Computed values

We ran r2SCAN on monoclinic YScMn2Ge2C (Cm, monoclinic) and found that its resistivity times mean free path along worst axis is 111 ×10⁻¹⁶ Ω m² and its spin polarisation of current is 5 %.

When hexagonal LiNdSn (P63mc, hexagonal) is calculated with r2SCAN, the resistivity times mean free path along worst axis is 87.7 ×10⁻¹⁶ Ω m².

When Fe3Co (Cmmm) is calculated with r2SCAN, the resistivity times mean free path along worst axis is 10.9 ×10⁻¹⁶ Ω m² and the spin polarisation of current is 66 %.

We ran r2SCAN on tetragonal LaY4Ag (P4/mmm, tetragonal) and found that its resistivity times mean free path along worst axis is 85.2 ×10⁻¹⁶ Ω m².

When orthorhombic Cr3SiB4 (Pmmm, orthorhombic) is calculated with r2SCAN, the resistivity times mean free path along worst axis is 34.9 ×10⁻¹⁶ Ω m².

We ran r2SCAN on orthorhombic Sr2Au2Al (Fdd2, orthorhombic) and found that its resistivity times mean free path along worst axis is 42.8 ×10⁻¹⁶ Ω m².

When tetragonal HfVRh6 (P4/mmm, tetragonal) is calculated with r2SCAN, the resistivity times mean free path along worst axis is 10.8 ×10⁻¹⁶ Ω m².

We ran r2SCAN on La2RuInC (P4/mmm) and found that its resistivity times mean free path along worst axis is 19.3 ×10⁻¹⁶ Ω m².

When V14MoIr (P4/mmm) is calculated with r2SCAN, the resistivity times mean free path along worst axis is 5.66 ×10⁻¹⁶ Ω m² and the spin polarisation of current is -1 %.

We ran r2SCAN on rhombohedral NiAu6Zn12 (R-3m, rhombohedral) and found that its resistivity times mean free path along worst axis is 17.1 ×10⁻¹⁶ Ω m².

We ran r²SCAN+rVV10 on orthorhombic In2Sn3Bi2 (Pnnm, orthorhombic) and found that its resistivity times mean free path along worst axis is 23.0 ×10⁻¹⁶ Ω m².

We ran r2SCAN on MAX-phase Nb2GeC and found that its resistivity times mean free path along worst axis is 16.7 ×10⁻¹⁶ Ω m².

We ran r2SCAN on tetragonal LaFe2Al2B (P4/mmm, tetragonal) and found that its resistivity times mean free path along worst axis is 50.2 ×10⁻¹⁶ Ω m².

When orthorhombic Ca3Au3Ga2 (Cmcm, orthorhombic) is calculated with r2SCAN, the resistivity times mean free path along worst axis is 41.3 ×10⁻¹⁶ Ω m².

When La2CoCuZn (P21/m) is calculated with r2SCAN, the resistivity times mean free path along worst axis is 33.9 ×10⁻¹⁶ Ω m².

When tetragonal Nb4FeGe (P4/mcc, tetragonal) is calculated with r2SCAN, the resistivity times mean free path along worst axis is 27.6 ×10⁻¹⁶ Ω m².

When orthorhombic MgNiIn2 (Cmcm, orthorhombic) is calculated with r2SCAN, the resistivity times mean free path along worst axis is 19.1 ×10⁻¹⁶ Ω m².

We ran r2SCAN on monoclinic Sc4Ta2Sn3C3 (C2/c, monoclinic) and found that its resistivity times mean free path along worst axis is 39.8 ×10⁻¹⁶ Ω m².

We ran r2SCAN on rhombohedral Au4AlP10 (R3m, rhombohedral) and found that its resistivity times mean free path along worst axis is 200 ×10⁻¹⁶ Ω m².

We ran r2SCAN on tetragonal Y3MgCo2 (P4/mmm, tetragonal) and found that its resistivity times mean free path along worst axis is 27.3 ×10⁻¹⁶ Ω m² and its spin polarisation of current is 69 %.

When hexagonal Cu6ZnGe (P-6m2, hexagonal) is calculated with r2SCAN, the resistivity times mean free path along worst axis is 10.8 ×10⁻¹⁶ Ω m².

When La2MgCBi (P4/mmm) is calculated with r²SCAN+rVV10, the resistivity times mean free path along worst axis is 27.6 ×10⁻¹⁶ Ω m².

We ran r2SCAN on rhombohedral MnTi3Te6 (R-3, rhombohedral) and found that its resistivity times mean free path along worst axis is 252 ×10⁻¹⁶ Ω m² and its spin polarisation of current is -40 %.

We ran r²SCAN+rVV10 on tetragonal LaAuSb2 (I4/mmm, tetragonal) and found that its resistivity times mean free path along worst axis is 156 ×10⁻¹⁶ Ω m².

When CaYRhGe2 (C2/m) is calculated with r2SCAN, the resistivity times mean free path along worst axis is 63.5 ×10⁻¹⁶ Ω m².

When orthorhombic Tm2Ni2In (Cmmm, orthorhombic) is calculated with r2SCAN, the resistivity times mean free path along worst axis is 30.4 ×10⁻¹⁶ Ω m².

We ran r2SCAN on hexagonal CaHgSn (P63mc, hexagonal) and found that its resistivity times mean free path along worst axis is 176 ×10⁻¹⁶ Ω m².

When orthorhombic Cu4Au3In (Pmma, orthorhombic) is calculated with r2SCAN, the resistivity times mean free path along worst axis is 11.6 ×10⁻¹⁶ Ω m².

When tetragonal Mg4Ag5Sn (P4/mmm, tetragonal) is calculated with r2SCAN, the resistivity times mean free path along worst axis is 20.9 ×10⁻¹⁶ Ω m².

When Ca2Pd4GeAs3 (P-4m2) is calculated with r2SCAN, the resistivity times mean free path along worst axis is 17.6 ×10⁻¹⁶ Ω m².

We ran r2SCAN on orthorhombic Sc4ZnS2 (Cmcm, orthorhombic) and found that its resistivity times mean free path along worst axis is 35.6 ×10⁻¹⁶ Ω m².

We ran r²SCAN+rVV10 on monoclinic La4AuSe2S (P2/m, monoclinic) and found that its resistivity times mean free path along worst axis is 31.5 ×10⁻¹⁶ Ω m².